Computed values

We ran r2SCAN+rVV10 on Cu2HgI4 (P-42m) and found that its conduction-band density-of-states effective mass is 0.26 m0, its conduction band effective density of states N_c at 300 K is 3.4e+18 cm^-3, its splitting between the lowest and second-lowest conduction bands is 2.20 eV, its hole eff. mass is 1.1 m0, its hole DOS effective mass is 1.9 m0 and its effective density of states in the valence band at 300 K is 6.5e+19 cm^-3.

When CaPtIrO6 (P-31c) is calculated with r2SCAN meta-GGA, the conduction-band density-of-states effective mass is 6.4 m0, the conduction band effective density of states N_c at 300 K is 4.1e+20 cm^-3, the energy separation to the next conduction band of the same spin is 0.16 eV, the hole eff. mass is 3.3 m0, the hole DOS effective mass is 6.7 m0 and the effective density of states in the valence band at 300 K is 4.3e+20 cm^-3.

When C16H18NO3P (P-1, No. 2) is calculated with r2SCAN+rVV10, the conduction-band density-of-states effective mass is 6.6 m0, the conduction band effective density of states N_c at 300 K is 4.2e+20 cm^-3, the splitting between the lowest and second-lowest conduction bands is 0.04 eV, the hole eff. mass is 19 m0, the hole DOS effective mass is 13 m0 and the effective density of states in the valence band at 300 K is 1.1e+21 cm^-3.

When RbSnBrF2 (P2_1/m, No. 11) is calculated with r2SCAN+rVV10, the conduction-band density-of-states effective mass is 4.2 m0, the conduction band effective density of states N_c at 300 K is 2.2e+20 cm^-3, the splitting between the lowest and second-lowest conduction bands is 0.08 eV, the hole eff. mass is 1.3 m0, the hole DOS effective mass is 5.3 m0 and the effective density of states in the valence band at 300 K is 3.1e+20 cm^-3.

When K2AgIrCl6 (R-3) is calculated with r2SCAN+rVV10, the conduction-band density-of-states effective mass is 1.5 m0, the conduction band effective density of states N_c at 300 K is 4.4e+19 cm^-3, the splitting between the lowest and second-lowest conduction bands is 1.41 eV, the hole eff. mass is 2.7 m0, the hole DOS effective mass is 5.1 m0 and the effective density of states in the valence band at 300 K is 2.9e+20 cm^-3.

When C18H24CuN6O10 (P-1, No. 2) is calculated with r2SCAN+rVV10, the conduction-band density-of-states effective mass is 16 m0, the conduction band effective density of states N_c at 300 K is 1.6e+21 cm^-3, the energy separation to the next conduction band of the same spin is 1.36 eV, the spin splitting between the conduction band edges is 1.36 eV, the hole DOS effective mass is 11 m0 and the effective density of states in the valence band at 300 K is 8.7e+20 cm^-3.

When GdScCCl2 (P3m1) is calculated with r2SCAN+rVV10, the conduction-band density-of-states effective mass is 1.1 m0, the conduction band effective density of states N_c at 300 K is 2.9e+19 cm^-3, the energy separation to the next conduction band of the same spin is 3.08 eV, the spin splitting between the conduction band edges is 0.32 eV, the hole eff. mass is 2.4 m0 and the hole DOS effective mass is 2.9 m0.

When CsTlGeS3 (P-1) is calculated with r2SCAN+rVV10, the conduction-band density-of-states effective mass is 1.7 m0, the conduction band effective density of states N_c at 300 K is 5.6e+19 cm^-3, the splitting between the lowest and second-lowest conduction bands is 0.85 eV, the hole eff. mass is 1.4 m0, the hole DOS effective mass is 1.5 m0 and the effective density of states in the valence band at 300 K is 4.5e+19 cm^-3.